{"formula": "AuIr2Nb2", "sg": "P4/mbm, #127", "xc": "r2SCAN meta-GGA", "elastic stiffness C11 [GPa]": 269, "elastic stiffness C12 [GPa]": 206, "elastic stiffness C13 [GPa]": 192, "elastic stiffness C33 [GPa]": 352, "elastic stiffness C44 [GPa]": 86.6, "elastic stiffness C66 [GPa]": 65.7}
{"formula": "Ti2PdSn", "sg": "P4/mmm", "xc": "r2SCAN meta-GGA", "avg. Bader vol. (Ti) [Å^3]": 12.1, "avg. Bader vol. (Pd) [Å^3]": 22.1, "avg. Bader vol. (Sn) [Å^3]": 22.8}
{"formula": "MgO6Sc2V", "sg": "P1, #1", "case": "neutral O vacancy (Vac_O) (site 1 of 6), 30-atom cell", "xc": "r2SCAN meta-GGA", "computed gap between the highest occupied and lowest unoccupied levels [eV]": 0.208}
{"formula": "As6GeHf4Pb", "sg": "I-42m, #121", "xc": "vdW-DF3-opt1", "E_form [eV per atom]": -0.60}
{"formula": "FeGa5Y3", "sg": "P-62m, #189", "xc": "SOGGA", "E_form [eV per atom]": -0.61}
{"formula": "O6Sn2Zr", "sg": "Cmmm, #65", "xc": "DFT (PBEsol)", "V/N [Å3/atom]": 12.4}
{"formula": "BaSrMg2", "sg": "P4/mmm", "xc": "r2SCAN meta-GGA", "shear modulus G [GPa]": 11.5, "E [GPa]": 28.5, "Poisson's ratio σ": 0.24, "ρ_calc [g cm⁻³]": 2.88, "B [GPa]": 18.2, "A^U": 2.0}
{"formula": "CoSc3", "sg": "Immm, #71", "xc": "r2SCAN meta-GGA", "avg. Bader vol. (Sc) [Å^3]": 15.4, "avg. Bader vol. (Co) [Å^3]": 30.3}
{"formula": "Fe5S8V", "sg": "Pm, #6", "case": "-0.8% biaxial strain in the (001) plane", "xc": "r2SCAN meta-GGA", "V/N [Å3/atom]": 15.4}
{"formula": "AsC4Zr6", "sg": "Cmcm, #63", "xc": "r2SCAN meta-GGA", "partial DOS of Zr 4d states at E_F per eV and Zr atom": 0.27, "partial DOS of C 2p states at E_F per eV and C atom": 0.046, "partial DOS of As 4s states at E_F per eV and As atom": 0.001, "partial DOS of As 4p states at E_F per eV and As atom": 0.029}
{"formula": "C2Cl16Si6", "sg": "P-1, #2", "xc": "DFT-LDA", "remark": "doubtful", "harmonic mean of the directional hole effective masses [m₀]": 6.757}
{"formula": "GaInN2Ti4(10-11) surface", "sg": "P-6m2, #187", "case": "In termination above Ti and, on the other side, N termination above Ga", "xc": "r2SCAN meta-GGA", "averaged surface energy E_surf [J/m2]": 1.84, "isotropic part of the mean tensile surface stress [N/m]": 1.3}